DFT results

* tin silicide (SnSi7) (space group #215): r2SCAN cell volume V 173.6 Å³, number of formula units Z 1
* magnesium gallium tin arsenide (MgGa2SnAs4) (space group #121): r2SCAN+rVV10 cell volume V 397.4 Å³, number of atoms in the cell 16